| compound | symmetry | system | method | remark | result |
|---|---|---|---|---|---|
| Ba2Ti4O9F2 | C2/m | N atom occupying an O lattice site (NO), site multiplicity 4, Wyckoff letter i, coordinates 0.35, 0, 0.44 | r2SCAN with HSE06 band edges | - | ZPL energy for electron capture by the 0 charge state 2.16 eV; structural relaxation energy after a defect of charge 0 captures an electron 1.17 eV; mean phonon energy Eph for capture of an electron by the 0 charge state 64 meV; lower bound on the electron–phonon coupling strength (Huang–Rhys S) for electron capture at defect charge 0 18.3; classical nonradiative multiphonon (NMP) barrier for electron capture in charge state 0 0.21 eV; luminescence band maximum for radiative capture of an electron by the defect with charge 0 0.98 eV |
| TaOI2 | C2/m | Cl atom occupying an O lattice site (ClO) | r2SCAN+rVV10 with HSE06 band edges | further charges may be stable | ZPL energy for hole capture by the 0 charge state 1.35 eV; Franck–Condon relaxation energy on hole trapping by the 0 charge state 0.26 eV; average phonon energy ⟨ħω⟩ for hole trapping at a defect of charge 0 23 meV; lower-bound estimate of the Huang–Rhys parameter S for hole trapping in charge state 0 11.2; emission peak energy for radiative hole capture in charge state 0 1.09 eV |
| Cu3VSe4 | P-43m | H interstitial defect (H_i) | r2SCAN with HSE06 band edges | - | ZPL energy for electron capture by the +1 charge state 0.97 eV; structural relaxation energy after a defect of charge +1 captures an electron 0.10 eV; mean phonon energy Eph for capture of an electron by the +1 charge state 61 meV; classical nonradiative multiphonon (NMP) barrier for electron capture in charge state +1 1.87 eV; luminescence band maximum for radiative capture of an electron by the defect with charge +1 0.87 eV; PL FWHM (300 K, electron capture, initial charge +1) 0.20 eV |
| NbSeCl3 | P2/c | vacancy on the Cl sublattice (VCl), at (x, y, z) = (0.36, 0.29, 0.07), Wyckoff 4g | r2SCAN+rVV10 with HSE06 band edges | - | ZPL energy for electron capture by the +1 charge state 1.06 eV; structural relaxation energy after a defect of charge +1 captures an electron 0.25 eV; mean phonon energy Eph for capture of an electron by the +1 charge state 30 meV; lower bound on the electron–phonon coupling strength (Huang–Rhys S) for electron capture at defect charge +1 8.3; classical nonradiative multiphonon (NMP) barrier for electron capture in charge state +1 0.64 eV; luminescence band maximum for radiative capture of an electron by the defect with charge +1 0.80 eV |
| C | Fd-3m | Bi on a lattice site (BiC) | HSE06 | - | ZPL energy for hole capture by the 0 charge state 4.58 eV; Franck–Condon relaxation energy on hole trapping by the 0 charge state 0.32 eV; average phonon energy ⟨ħω⟩ for hole trapping at a defect of charge 0 133 meV; lower-bound estimate of the Huang–Rhys parameter S for hole trapping in charge state 0 2.4; classical energy barrier for hole capture by multiphonon emission at charge 0 14.35 eV; emission peak energy for radiative hole capture in charge state 0 4.27 eV |
| BaMg2P2 | P-3m1 | vacancy on the Mg sublattice (VMg) | r2SCAN+rVV10 with HSE06 band edges | - | ZPL energy for electron capture by the -1 charge state 1.03 eV; structural relaxation energy after a defect of charge -1 captures an electron 0.30 eV; mean phonon energy Eph for capture of an electron by the -1 charge state 28 meV; lower bound on the electron–phonon coupling strength (Huang–Rhys S) for electron capture at defect charge -1 10.7; classical nonradiative multiphonon (NMP) barrier for electron capture in charge state -1 0.43 eV; luminescence band maximum for radiative capture of an electron by the defect with charge -1 0.72 eV |
| 4H-SiC | P63mc | Ca on Si's site, site 2a at 0 0 0 | DD-RSH-CAM | further charges may be stable | ZPL energy for hole capture by the -2 charge state 1.82 eV; Franck–Condon relaxation energy on hole trapping by the -2 charge state 0.40 eV; average phonon energy ⟨ħω⟩ for hole trapping at a defect of charge -2 65 meV; lower-bound estimate of the Huang–Rhys parameter S for hole trapping in charge state -2 6.2; classical energy barrier for hole capture by multiphonon emission at charge -2 1.26 eV; emission peak energy for radiative hole capture in charge state -2 1.42 eV |
| Si5O(PO4)6 | R-3 | native O interstitial (O_i) | r2SCAN with HSE06 band edges | further charges may be stable | ZPL energy for hole capture by the -2 charge state 4.31 eV; Franck–Condon relaxation energy on hole trapping by the -2 charge state 2.02 eV; emission peak energy for radiative hole capture in charge state -2 2.29 eV; spectral width of the emission at T = 300 K (h⁺ capture, initial q = -2) 0.89 eV |
| kyanite (Al2SiO5) | P-1 | vacancy on the O sublattice (VO), site multiplicity 2, Wyckoff letter i, coordinates 0.44, 0.72, 0.94 | HSE06 | further charges may be stable | ZPL energy for electron capture by the +1 charge state 4.51 eV; structural relaxation energy after a defect of charge +1 captures an electron 1.76 eV; mean phonon energy Eph for capture of an electron by the +1 charge state 77 meV; lower bound on the electron–phonon coupling strength (Huang–Rhys S) for electron capture at defect charge +1 22.8; classical nonradiative multiphonon (NMP) barrier for electron capture in charge state +1 1.07 eV; luminescence band maximum for radiative capture of an electron by the defect with charge +1 2.74 eV |
| sillenite-type Bi12SiO20 | - | Sn atom occupying a Bi lattice site (SnBi) | r2SCAN with HSE06 band edges | - | ZPL energy for electron capture by the 0 charge state 1.89 eV; structural relaxation energy after a defect of charge 0 captures an electron 1.17 eV; mean phonon energy Eph for capture of an electron by the 0 charge state 43 meV; lower bound on the electron–phonon coupling strength (Huang–Rhys S) for electron capture at defect charge 0 27.3; classical nonradiative multiphonon (NMP) barrier for electron capture in charge state 0 0.11 eV; luminescence band maximum for radiative capture of an electron by the defect with charge 0 0.72 eV |
| orthorhombic-I HfO2 | - | C atom occupying an O lattice site (CO), 8c (0.13, 0.71, 0.37) | r2SCAN with HSE06 band edges | - | ZPL energy for electron capture by the +3 charge state 3.14 eV; structural relaxation energy after a defect of charge +3 captures an electron 1.10 eV; luminescence band maximum for radiative capture of an electron by the defect with charge +3 2.04 eV; PL FWHM (300 K, electron capture, initial charge +3) 0.75 eV |
| Sr2ZnP2 | Ibam | Cr atom occupying a Zn lattice site (CrZn) | r2SCAN+rVV10 with HSE06 band edges | further charges may be stable | ZPL energy for electron capture by the +1 charge state 0.75 eV; structural relaxation energy after a defect of charge +1 captures an electron 0.29 eV; mean phonon energy Eph for capture of an electron by the +1 charge state 31 meV; lower bound on the electron–phonon coupling strength (Huang–Rhys S) for electron capture at defect charge +1 9.2; classical nonradiative multiphonon (NMP) barrier for electron capture in charge state +1 0.19 eV; luminescence band maximum for radiative capture of an electron by the defect with charge +1 0.46 eV |
| Ga4SiO8 | C2/m | native O interstitial (O_i) | r2SCAN with HSE06 band edges | - | ZPL energy for hole capture by the -1 charge state 2.31 eV; classical energy barrier for hole capture by multiphonon emission at charge -1 0.01 eV |
| ordered Hf0.5Zr0.5O2 | P2_1 | H atom occupying an O lattice site (HO), site 2a: 0.43 0.14 0.37 | DD-RSH-CAM | further charges may be stable | ZPL energy for hole capture by the 0 charge state 5.62 eV; Franck–Condon relaxation energy on hole trapping by the 0 charge state 1.02 eV; average phonon energy ⟨ħω⟩ for hole trapping at a defect of charge 0 67 meV; lower-bound estimate of the Huang–Rhys parameter S for hole trapping in charge state 0 15.3; classical energy barrier for hole capture by multiphonon emission at charge 0 5.17 eV; emission peak energy for radiative hole capture in charge state 0 4.60 eV |
| BaAl2O(BO3)2 | R32 | K atom occupying a Ba lattice site (KBa) | r2SCAN with HSE06 band edges | further charges may be stable | ZPL energy for electron capture by the 0 charge state 4.86 eV; structural relaxation energy after a defect of charge 0 captures an electron 1.19 eV; mean phonon energy Eph for capture of an electron by the 0 charge state 93 meV; lower bound on the electron–phonon coupling strength (Huang–Rhys S) for electron capture at defect charge 0 12.7; classical nonradiative multiphonon (NMP) barrier for electron capture in charge state 0 2.84 eV; luminescence band maximum for radiative capture of an electron by the defect with charge 0 3.67 eV |